| compound | symmetry | theory | result |
|---|---|---|---|
| Ti2MnIr2AgGa2 | P-4m2 | r2SCAN meta-GGA | distance between the nearest iridium and gallium atoms 2.66 Å; distance between the nearest manganese and gallium atoms 2.66 Å; distance between the nearest titanium and iridium atoms 2.66 Å; distance between the nearest titanium and manganese atoms 2.66 Å; distance between the nearest silver and gallium atoms 2.69 Å |
| Mg<sub>2</sub>Ni<sub>3</sub>Ga<sub>4</sub> | #69 | r2SCAN meta-GGA | distance between the nearest nickel and gallium atoms 2.41 Å; closest Mg–Mg contact distance 2.79 Å |
| Ca<sub>2</sub>Pd<sub>4</sub>Ga<sub>5</sub> | #69 | r2SCAN meta-GGA | distance between the nearest palladium and gallium atoms 2.54 Å; distance between the nearest calcium and palladium atoms 3.09 Å |
| Ba12MgZn5 | Immm | r2SCAN meta-GGA | closest Zn–Zn contact distance 2.52 Å; distance between the nearest barium and zinc atoms 3.44 Å; distance between the nearest barium and magnesium atoms 3.85 Å |
| Na<sub>4</sub>SmDy<sub>3</sub>S<sub>8</sub> | #166 | r2SCAN meta-GGA | distance between the nearest dysprosium and sulfur atoms 2.75 Å; distance between the nearest samarium and sulfur atoms 2.79 Å; distance between the nearest sodium and sulfur atoms 2.89 Å |
| V2H | I41/amd | r2SCAN meta-GGA | distance between the nearest vanadium and hydrogen atoms 1.78 Å |
| La<sub>2</sub>InAl<sub>5</sub> | #38 | r2SCAN meta-GGA | closest Al–Al contact distance 2.75 Å; distance between the nearest indium and aluminum atoms 2.89 Å; distance between the nearest lanthanum and indium atoms 3.24 Å; distance between the nearest lanthanum and aluminum atoms 3.26 Å |
| Y6PdSe3S2 | C2/m | r2SCAN meta-GGA | distance between the nearest yttrium and sulfur atoms 2.76 Å; distance between the nearest yttrium and palladium atoms 2.77 Å; distance between the nearest yttrium and selenium atoms 2.86 Å |
| Sr2ZnIn | P4/mmm | r2SCAN meta-GGA | distance between the nearest strontium and zinc atoms 3.38 Å; distance between the nearest strontium and indium atoms 3.51 Å |
| CsLiPdF<sub>6</sub> | #149 | r2SCAN meta-GGA | distance between the nearest palladium and fluorine atoms 1.92 Å; distance between the nearest lithium and fluorine atoms 2.05 Å; distance between the nearest cesium and fluorine atoms 2.94 Å |
| MnOSe | #62 | r2SCAN+rVV10 | distance between the nearest manganese and oxygen atoms 1.89 Å; distance between the nearest manganese and selenium atoms 2.44 Å |
| Hf2Ni2Ga | P4/mbm | r2SCAN meta-GGA | closest Ni–Ni contact distance 2.47 Å; distance between the nearest hafnium and nickel atoms 2.57 Å; distance between the nearest nickel and gallium atoms 2.72 Å |